DFT results

DFT (r2SCAN) run on Y3PdPt2In3 (P-62m, No. 189) finished: 450 nm reflectance = 49 %, 550 nm reflectance = 51 %, 633 nm reflectance = 48 %, 650 nm reflectance = 48 %
DFT (r2SCAN) run on Ni2Bi3Te (C2/m, No. 12) finished: 450 nm reflectance = 55 %, 550 nm reflectance = 57 %, 633 nm reflectance = 58 %, 650 nm reflectance = 58 %
DFT (r2SCAN) run on ZrZn2Al5 (I4/mmm, No. 139) finished: 450 nm reflectance = 65 %, 550 nm reflectance = 61 %, 633 nm reflectance = 67 %, 650 nm reflectance = 69 %
DFT (r2SCAN) run on YScCu2Si2 (P-3m1, No. 164) finished: 450 nm reflectance = 37 %, 550 nm reflectance = 47 %, 633 nm reflectance = 58 %, 650 nm reflectance = 59 %
r2SCAN+rVV10 run on BaAg2AsTe4 (I222) finished: 450 nm reflectance = 33 %, 550 nm reflectance = 36 %, 633 nm reflectance = 38 %, 650 nm reflectance = 37 %
DFT (r2SCAN) run on CaLa2Cu (Cmcm) finished: 450 nm reflectance = 54 %, 550 nm reflectance = 65 %, 633 nm reflectance = 62 %, 650 nm reflectance = 62 %
DFT (r2SCAN) run on Zr4Cu2S (C2/m) finished: 450 nm reflectance = 42 %, 550 nm reflectance = 49 %, 633 nm reflectance = 54 %, 650 nm reflectance = 55 %
DFT (r2SCAN) run on Sr2Zn3In (Cm, No. 8) finished: 450 nm reflectance = 52 %, 550 nm reflectance = 63 %, 633 nm reflectance = 65 %, 650 nm reflectance = 65 %
DFT (r2SCAN) run on La8RuCu2 (C2/m, No. 12) finished: 450 nm reflectance = 59 %, 550 nm reflectance = 63 %, 633 nm reflectance = 64 %, 650 nm reflectance = 64 %
DFT (r2SCAN) run on ZrAu3Zn (C2/m, No. 12) finished: 450 nm reflectance = 52 %, 550 nm reflectance = 54 %, 633 nm reflectance = 54 %, 650 nm reflectance = 54 %
DFT (r2SCAN) run on Sr3Pd4Sn2As2 (P-3m1, No. 164) finished: 450 nm reflectance = 41 %, 550 nm reflectance = 39 %, 633 nm reflectance = 55 %, 650 nm reflectance = 56 %
DFT (r2SCAN) run on TiVGaC (P-6m2, No. 187) finished: 450 nm reflectance = 48 %, 550 nm reflectance = 50 %, 633 nm reflectance = 50 %, 650 nm reflectance = 50 %
r2SCAN+rVV10 run on In4Bi3 (R-3, No. 148) finished: 450 nm reflectance = 73 %, 550 nm reflectance = 74 %, 633 nm reflectance = 74 %, 650 nm reflectance = 74 %
DFT (r2SCAN) run on MnP-type molybdenum monoarsenide (Pnma, No. 62) finished: 450 nm reflectance = 50 %, 550 nm reflectance = 44 %, 633 nm reflectance = 51 %, 650 nm reflectance = 52 %
DFT (r2SCAN) run on YbPdTl (P-62m, No. 189) finished: 450 nm reflectance = 51 %, 550 nm reflectance = 57 %, 633 nm reflectance = 67 %, 650 nm reflectance = 67 %
DFT (r2SCAN) run on Mg8RuAu2 (Immm, No. 71) finished: 450 nm reflectance = 61 %, 550 nm reflectance = 60 %, 633 nm reflectance = 60 %, 650 nm reflectance = 61 %
DFT (r2SCAN) run on Sc2FeAuC (P4/mmm, No. 123) finished: 450 nm reflectance = 43 %, 550 nm reflectance = 47 %, 633 nm reflectance = 44 %, 650 nm reflectance = 44 %
DFT (r2SCAN) run on TaZnAl4 (Pmmm, No. 47) finished: 450 nm reflectance = 65 %, 550 nm reflectance = 65 %, 633 nm reflectance = 60 %, 650 nm reflectance = 60 %
DFT (r2SCAN) run on CuMgZn2S4 (I-42m, No. 121) finished: 450 nm reflectance = 14 %, 550 nm reflectance = 11 %, 633 nm reflectance = 9 %, 650 nm reflectance = 8 %
DFT (r2SCAN) run on Sc5Ir6In (Immm, No. 71) finished: 450 nm reflectance = 35 %, 550 nm reflectance = 52 %, 633 nm reflectance = 60 %, 650 nm reflectance = 60 %
DFT (r2SCAN) run on Ti4C2AsS (P-6m2, No. 187) finished: 450 nm reflectance = 40 %, 550 nm reflectance = 48 %, 633 nm reflectance = 53 %, 650 nm reflectance = 52 %
DFT (r2SCAN) run on PtCu3Zn4 (Pmma, No. 51) finished: 450 nm reflectance = 53 %, 550 nm reflectance = 72 %, 633 nm reflectance = 81 %, 650 nm reflectance = 82 %
DFT (r2SCAN) run on MnNi3 (Pmmn) finished: 450 nm reflectance = 56 %, 550 nm reflectance = 57 %, 633 nm reflectance = 61 %, 650 nm reflectance = 61 %
DFT (r2SCAN) run on IrCuZn4 (Cmcm, No. 63) finished: 450 nm reflectance = 47 %, 550 nm reflectance = 54 %, 633 nm reflectance = 56 %, 650 nm reflectance = 56 %
DFT (r2SCAN) run on La3Y (I4/mmm) finished: 450 nm reflectance = 67 %, 550 nm reflectance = 69 %, 633 nm reflectance = 67 %, 650 nm reflectance = 67 %
DFT (r2SCAN) run on TaNb6Sb (Amm2, No. 38) finished: 450 nm reflectance = 51 %, 550 nm reflectance = 54 %, 633 nm reflectance = 61 %, 650 nm reflectance = 61 %
DFT (r2SCAN) run on VW4Mo (C2/m) finished: 450 nm reflectance = 54 %, 550 nm reflectance = 55 %, 633 nm reflectance = 59 %, 650 nm reflectance = 59 %
DFT (r2SCAN) run on Ni7SiAs2P2 (I4/mmm) finished: 450 nm reflectance = 59 %, 550 nm reflectance = 66 %, 633 nm reflectance = 66 %, 650 nm reflectance = 67 %
DFT (r2SCAN) run on Y2Ir3ZnGe4 (P-4m2) finished: 450 nm reflectance = 38 %, 550 nm reflectance = 45 %, 633 nm reflectance = 55 %, 650 nm reflectance = 57 %
DFT (r2SCAN) run on Zr2Pt3CuSi4 (P-4m2, No. 115) finished: 450 nm reflectance = 46 %, 550 nm reflectance = 48 %, 633 nm reflectance = 49 %, 650 nm reflectance = 49 %
DFT (r2SCAN) run on Y2Co3Ge (P63/mmc, No. 194) finished: 450 nm reflectance = 54 %, 550 nm reflectance = 56 %, 633 nm reflectance = 58 %, 650 nm reflectance = 58 %
DFT (r2SCAN) run on Nb3Sb2S6 (P63/mcm) finished: 450 nm reflectance = 38 %, 550 nm reflectance = 38 %, 633 nm reflectance = 41 %, 650 nm reflectance = 41 %